Compound  Space group  Case  Functional  Remark  Result
TmCsTe2  R-3m, No. 166  in the TmTlTe2 lattice  DFT-HSE06  -  net magnetic moment 0.50 μB/atom
KRu(PO4)2  P-1, No. 2  99Ru Mössbauer spectroscopy  DFT-r2SCAN  -  isomer shift against Ru metal (Ru) -0.01 mm/s; quadrupole coupling (Ru) 0.21 mm/s; field gradient Vzz (Ru) 2.65 ×10²¹ V/m²; field gradient's asymmetry (Ru) 0.56
calcium selenite  R3c, No. 161  -  diffusion Monte Carlo on cohesion (with LDA's fixed nodes, against r2SCAN)  -  correction by diffusion Monte Carlo to the cohesive energy -0.10 eV per atom
SrDy2Al2O7  I4/mmm  -  DFT-r2SCAN  without LO-TO splitting  highest zone-center phonon frequency 739 cm-1
Al2B3P4N  R3m, No. 160  -  PET-OMAD-S (machine-learned potential)  -  lowest optical phonon at the zone centre (negative if imaginary) -55.25 cm⁻¹
amorphous SiCaOx (Si:Ca = 94:6)  -  -  r2SCAN with HSE06's shift  a learned potential made the glass  calculated Tauc gap 7.261 eV; refractive index at 633 nm 1.493
VFe4Co  P4/mmm, No. 123  -  DFT-r2SCAN  -  mean Bader basin volume (V) 10.2 Å³; mean Bader basin volume (Fe) 12.2 Å³; mean Bader basin volume (Co) 12.1 Å³
H4NiNBr3  P63, No. 173  -  LAK  -  largest spin moment on one atom 1.561 μB
Cs2PtCl6(110) (Fm-3m) on top of Lu2Ti2O7(110) (Fd-3m)  -  -  r2SCAN+rVV10 with HSE06 band edges  -  valence offset (film less substrate) -0.700 eV; conduction offset (film less substrate) -1.82 eV
NbVB4  Pmmm  1 + 1 superlattice  DFT-r2SCAN  -  mean distance from V to its 12 nearest neighbours 2.360 Å
LaYO2(O2)  Cm, No. 8  -  DFT-r2SCAN  -  strongest Raman line above 50 cm⁻¹ 853 cm⁻¹; scattering efficiency of the strongest Raman line above 50 cm⁻¹ 585.2 10⁻⁹ per cm and steradian; scattering efficiency of all the Raman lines above 50 cm⁻¹, longitudinal ones aside 1029.8 10⁻⁹ per cm and steradian; share of the strongest Raman line in the spectrum's area 57 %; highest vibration at Γ, without the longitudinal shift 853 cm⁻¹
Be2ZnCdSe4  I-4  -  DFT-PBEsol  -  volume 20.5 Å³/atom